Computed values

the lanthanum bismuth selenide La4Bi3Se (space group No. 13) was studied in r2SCAN+rVV10, where its formation energy per atom equals -1.53 eV per atom.
Within DFT (r2SCAN), Sr2ZnTaO6 (space group P21/c) is found to have an average atomic basin volume of strontium from Bader analysis of 15.8 Å3, an average atomic basin volume of zinc from Bader analysis of 7.9 Å3, an average atomic basin volume of tantalum from Bader analysis of 8.8 Å3 and an average atomic basin volume of oxygen from Bader analysis of 12.9 Å3.
Hg4ZnSe2Te3 (space group No. 119) was studied in hybrid DFT (HSE06), where its formation energy per atom equals -0.35 eV per atom.
Al3InSTe5 (space group No. 8) (at 3 GPa) was studied in hybrid DFT (HSE06), where its calculated energy band gap equals 1.11 eV.
Within DFT (r2SCAN), the Y-Ni-Ga-Al compound YNiGa2Al4 (space group No. 123) is found to have a reflection dip wavelength λ_dip of 650 nm and a reflectance at the dip of 52 %.
the La-Pt-Sn compound LaPt2Sn (space group No. 194) was studied in DFT (r2SCAN), where its stiffness coefficient c11 equals 187 GPa, its stiffness coefficient c12 equals 113 GPa, its stiffness coefficient c13 equals 72.9 GPa, its stiffness coefficient c33 equals 115 GPa and its stiffness coefficient c44 equals 40.1 GPa.
Within r2SCAN+U, the cesium potassium molybdenum fluoride Cs2KMo3F12 (space group No. 166) is found to have an effective valence band density of states (300 K) of 4.3e+20 cm⁻³, an energy separation to the next valence band of the same spin of 0.23 eV and a depth of the opposite-spin valence-band top below the VBM of 0.30 eV.
RuAl(110) on CaO(110) (rock salt structure) was studied in r2SCAN+rVV10, where its equilibrium interface separation d_eq equals 2.32 Å.
Within DFT (r2SCAN), the Pd-Cu-Ag compound Pd6Cu2Ag (space group No. 69) is found to have a nearest-neighbour Pd–Cu distance of 2.65 Å and a nearest-neighbour Pd–Ag distance of 2.72 Å.
In_Li in lithium indium molybdenum oxide LiInMo3O8 (space group No. 156) was studied in r2SCAN with HSE06 band edges (remark: further charges may be stable), where its no. of unpaired e⁻ (charge +2) equals 0.00 and its no. of unpaired e⁻ (charge +1) equals 1.
Within r2SCAN+SOC, Hf3Zr3TiN8 (space group R-3m) is found to have an average DOS within approximately ±0.4 eV of the Fermi level of 0.234 states/eV per atom.
A random alloy of Lu0.875Bi0.125VO4 (space group I41/amd) was studied in hybrid DFT (HSE06), where its calculated E_gap with SO coupling equals 4.11 eV.
HgGa4Sb4Te (space group R3m) (at 600 K) was studied in r2SCAN+rVV10, where its median phonon group velocity (heat-carrying modes, κ_max direction) equals 1.3 km/s and its median lifetime of heat-carrying phonons along the direction of highest thermal conductivity equals 5.8 ps.
Within r2SCAN+rVV10 with HSE06 band edges, P21/c SrNb2O6(101) on P63mc CdS(10-10) is found to have a valence-band edge of SrNb2O6 above that of CdS of -1.97 eV and a conduction-band edge of SrNb2O6 above that of CdS of 0.35 eV.
Within DFT (r2SCAN), the dysprosium iron gallium germanide DyFe6GaGe5 (space group No. 187) is found to have a formation energy per atom of -0.25 eV per atom.
the Hf-W-Zn compound Hf4WZn3 (space group No. 123) was studied in DFT (r2SCAN), where its shear modulus μ equals 63.6 GPa, its Young's modulus of elasticity equals 165 GPa, its Poisson's ratio ν equals 0.29, its crystal density equals 12.6 g/cm^3, its bulk modulus B equals 132 GPa and its universal elastic anisotropy (A_U) equals 0.71.
Within r2SCAN+rVV10, the rhodium tin sulfide RhSnS4 (space group No. 12) is found to have a mean ε2 over 800–2500 nm (interband only, no Drude term) of 10.
Within hybrid DFT (HSE06), Ag2NaKC4N4 (space group No. 10) (remark: doubtful: it includes the strain energy of another functional's geometry) is found to have a ΔH_mix relative to NaAgC2N2 (R-3m) and KAgC2N2 (R-3m) of 5.274 meV/atom.
the barium samarium indium sulfide Ba3SmInS6 (space group No. 167) was studied in r2SCAN+rVV10, where its max. phonon frequency equals 314 cm⁻¹, its arithmetic mean of the phonon frequencies equals 159 cm⁻¹, its T_D derived from the average phonon frequency equals 305 K, its largest phonon band gap equals 0 cm⁻¹, its zero-point energy correction equals 29.6 meV/atom and its mass-specific isochoric heat capacity at 298 K equals 0.298 J/(g K).
half-Heusler PbPdZr (for T = 600 K) was studied in DFT (r2SCAN), where its phonon thermal conductivity (κ_ph) equals 4.8 W/m-K, its isotopically pure lattice thermal conductivity equals 4.8 W/m-K, its lattice thermal conductivity at a crystallite size of 100 nm equals 2.9 W/m-K, its lattice thermal diffusivity equals 2.6 mm²/s, its constant-volume heat capacity equals 1.84 MJ/(m³ K) and its heat-capacity-weighted anharmonic phonon linewidth as a percentage of frequency equals 1.3.
Within vdW-DF-cx, Ge2BiGaTe5 (space group R3m) is found to have an average DOS within approximately ±0.4 eV of the Fermi level of 0.341 states/eV per atom.
Within hybrid DFT (HSE06), KTl2VCl5 (space group Immm) is found to have a largest unsigned sphere-projected magnetic moment among vanadium sites of 2.43 μB.
Within r2SCAN+rVV10, the cesium mercury iodide Cs2HgI4 (space group No. 11) is found to have a formation energy per atom of -1.20 eV per atom.
Within DFT (r2SCAN), a cubic perovskite MoBaO3(211) slab (space group No. 221) is found to have an electron work function of 3.30 eV.
Within DFT-PBEsol, Mo4GaTe4Se4 (space group F-43m) is found to have a formation energy per atom of -0.47 eV per atom.
Experimentally, Hg3S2I2 (Imma) has a density of 7.045 g/cm³ (orthorhombic, X-ray density). Hg3S2I2 (space group No. 74) was studied in r2SCAN+rVV10, where its shear modulus μ equals 7.4 GPa, its Young's modulus of elasticity equals 20.1 GPa, its Poisson's ratio ν equals 0.35, its crystal density equals 6.98 g/cm^3, its bulk modulus B equals 22.5 GPa and its universal elastic anisotropy (A_U) equals 1.8.
WPd6Al (space group P4/mmm) was studied in DFT (r2SCAN), where its ratio of absorption cross-section to particle volume for a small sphere suspended in water at wavelengths of 400 to 700 nm equals 9.3 μm²/μm³ and its ratio of absorption cross-section to particle volume for a small sphere suspended in water at wavelengths of 700 to 1350 nm equals 2.9 μm²/μm³.
Ba8As4Br3Cl (space group No. 166) was studied in r2SCAN+rVV10 shifted to the HSE06 gap, where its calculated absorption onset relative to the band gap equals 0.03 eV, its E_onset (direct absorption, α = 10/μm) equals 2.45 eV, its direct optical absorption coefficient α at λ = 589 nm equals 7.3 per μm and its limiting efficiency of a 0.5-micrometre-thick solar cell based on the direct absorption spectrum equals 27.1 %.
the La-Ir-In compound LaIrIn (space group No. 12) was studied in DFT (r2SCAN), where its calculated energy band gap equals 0.00 eV.
Within DFT (r2SCAN), Ga2AuIr2MnTi2 (space group No. 25) is found to have a shear modulus μ of 61.6 GPa, a Young's modulus of elasticity of 164 GPa, a Poisson's ratio ν of 0.33, a crystal density of 12.2 g/cm^3, a bulk modulus B of 152 GPa and a universal elastic anisotropy (A_U) of 2.0.
the Ir-Rh compound Ir7Rh2 (space group No. 162) was studied in optB88-vdW, where its calculated energy band gap equals 0.00 eV.
Within DFT (r2SCAN), Y8P3Se4S (space group No. 166) is found to have a visible light transmission (VLT) through a 10 nm film of 80 %, a spectral width of the hyperbolic regime of 0.18 eV and a mean ε2 over 800–2500 nm (interband only, no Drude term) of 8.8.